Computed values

Crystal  Symmetry  Case  Method  Remark  Result  experiment
monoclinic Nb2O8ZnZr  P2, #3  small hole polaron  r²SCAN  -  trapping energy 0.71 eV; level position above the VBM 1.86 eV; structural distortion energy ΔE_dist 1.15 eV; hopping barrier 0.41 eV  -
a-Si0.8Hf0.2O1.71N0.19/3C-SiC interface  -  -  r²SCAN  a learned potential made the glass; this method failed its lab check  ρ (insulator) 3.435 g/cm^3; electronic contribution to the insulator's dielectric constant 2.557  -
monoclinic BiGeTe3  C2/m, #12  -  r2SCAN+rVV10  -  plasma frequency 0.64 eV; root-mean-square Fermi velocity 3.54 ×10⁵ m/s; resistivity–mean free path product (ρλ) 489 ×10⁻¹⁶ Ω m²; smallest principal plasma frequency 0.38 eV; maximum plasma frequency 0.96 eV; ρλ along the most favorable axis 249 ×10⁻¹⁶ Ω m²  -
Al in place of Ge or Si at the interface of PtSi(110) on Si0.5Ge0.5(111)  -  1.25×10¹⁴ per cm²  r²SCAN  the Fermi level reaches a band edge; an idealized interface; this method failed its lab check  n-type Schottky barrier Φ_Bn 0.66 eV; Φ_Bp -0.07 eV  -
a-Sb42Se58  -  -  r2SCAN+rVV10  a learned potential made the glass  harmonic vibrational heat capacity per unit mass at 500 K 0.254 J g⁻¹ K⁻¹; harmonic vibrational heat capacity per unit mass at 600 K 0.255 J g⁻¹ K⁻¹  -
orthorhombic CuGe3La2  Fmmm, #69  -  r²SCAN  -  11 component of the elastic stiffness tensor in Voigt notation 167 GPa; 12 component of the elastic stiffness tensor in Voigt notation 49.4 GPa; 13 component of the elastic stiffness tensor in Voigt notation 47.1 GPa; 22 component of the elastic stiffness tensor in Voigt notation 126 GPa; 23 component of the elastic stiffness tensor in Voigt notation 45.7 GPa; 33 component of the elastic stiffness tensor in Voigt notation 177 GPa  -
monoclinic Ac3Br3ClH3I2  Cm, #8  -  r2SCAN+D3(BJ)  -  lowest zone-center optical phonon frequency (negative if imaginary) 45.96 cm⁻¹  -
melilite-type Be2GeO7Pr2  -  temp. 600 K  r²SCAN  -  median heat-carrier MFP 42 nm; median v_g of heat-carrying phonons 3.5 km/s; median τ of heat-carrying phonons 12 ps  -
monoclinic FFeO3Te  P2_1/c, #14  -  r2SCAN+U  -  largest magnetic moment from the spin density integrated over an atomic sphere 3.99 μ_B; energy of the lowest competing magnetic order relative to the lowest altermagnetic order -9.1 meV per magnetic atom  -
rhombohedral GaLuO4Zn  R3m, #160  -  r2SCAN0  -  theoretical E_g^dir 5.26 eV; density 7.52 g/cm^3; formation energy with respect to competing phases 40 meV/atom  -
orthorhombic RuSiZr  Pnma, #62  -  r²SCAN  -  unscreened free-electron (Drude) plasma energy 2.32 eV; minimum Drude plasma frequency over polarization directions 2.15 eV; lowest volume plasmon energy E_p 20.19 eV; total solar absorptance of an opaque surface 48 %; luminous transmittance T_lum for a 10 nm thin film 21 %; hyperbolic window width 0.00 eV  -
amorphous Ge44S31Te18Se7  -  -  r2SCAN with HSE06's shift  a learned potential made the glass; this method failed a lab check: Tauc gap, between like materials  theoretical Tauc optical gap 0.835 eV  -
monoclinic BCaO5Ta  C2/c, #15  -  r²SCAN  -  band-gap shift per unit pressure 13.7 meV/GPa; theoretical band-gap deformation potential dE_g/d ln V -2.15 eV; theoretical a_V (lowest direct gap) -1.56 eV; modulus of hydrostatic compression 157 GPa  -
P42/mnm IrO2(100) on C2/m TaSb2(001)  -  -  r2SCAN+rVV10  -  work of separation 4.01 J m⁻²; shortest film–substrate distance 1.91 angstrom; work function of IrO2 minus that of TaSb2 2.42 eV  -
(100)-oriented orthorhombic ordered Mg0.8Zn0.2Se surface  Cmc2_1, #36  -  r²SCAN  -  surface energy σ 0.4 J m⁻²  -
cubic Co4MoPt  F-43m, #216  (001) in-plane biaxial strain of +1%  MACE-MPA-0 (machine-learned potential)  -  total energy per atom referenced to zero strain 2.571 meV/atom; mean in-plane stress (negative in compression) 3.337 GPa  -
NbAl8  I4/mmm  -  PBEsol+DMFT  -  largest screened d-shell local moment in the paramagnetic phase 0.213 μ_B; highest instantaneous on-site magnetic moment of the d electrons 1.757 μ_B; quasiparticle mass enhancement 1.069  -
L12 GeNi3  Pm-3m, #221  (111) in-plane biaxial strain of -4.5%  r²SCAN  -  lowest zone-center optical phonon frequency (negative if imaginary) 154.9 cm⁻¹  -
Ba3Mg2Cu2Sb4  P-3m1  electrons  r2SCAN + spin-orbit coupling  The undoped crystal's own electrons and holes change the coefficient by 10 μV/K or more up to 10¹⁸ per cm³ at 300 K, up to 10¹⁹ at 600 K and up to 10²⁰ at 900 K, and the second set's often at heavier doping and lower temperature too. Those values, of which some even have their sign reversed, hang on the gap, and on giving electrons and holes the same relaxation time. r2SCAN usually makes a gap too narrow. HSE06 gives these bands a gap of 0.56 eV  300 K Seebeck coefficient when doped to 1e+18 carriers per cubic centimeter -544 uV/K; 300 K Seebeck coefficient when doped to 1e+19 carriers per cubic centimeter -370 uV/K; 300 K Seebeck coefficient when doped to 1e+20 carriers per cubic centimeter -192 uV/K; 300 K Seebeck coefficient when doped to 1e+21 carriers per cubic centimeter -61 uV/K  -
(001)-oriented monoclinic CrGe2LiO6 surface  C2/c, #15  10.2 Å thin film  GGA-PBEsol  -  surface energy σ 1.2 J m⁻²  -
4H-carborundum  -  -  r²SCAN  -  ε(0) 10  static permittivity = 9.7 (4H, 300 K)
YMoN3  C2/c  -  HSE06  -  theoretical energy gap 3.0 eV  -
tetragonal Ba3F12Sc2  P4/mbm, #127  temp. 300 K  r²SCAN  -  phonon frequency below which 50% of the heat is carried for a grain size of 100 nm 53 cm⁻¹; phonon frequency below which 90% of the heat is carried for a grain size of 100 nm 278 cm⁻¹  -
trigonal Br2Eu2Se  P-3m1, #164  -  r2SCAN+rVV10  -  magnetic moment per atom 2.8 μ_B/atom  -